DFT results

Calculations on Mg on Pr's site in PrHo3S6 [P21/m] with DD-RSH-CAM (remark: 4f levels left out) yield a trap level Et − Ev (-/+) of 0.80 eV and a trap depth Ec − Et (-/+) of 1.29 eV.
With r2SCAN, we obtain for Cs2 Mg1 Sn1 [Cmcm] an electron effective mass of 0.54 m_e.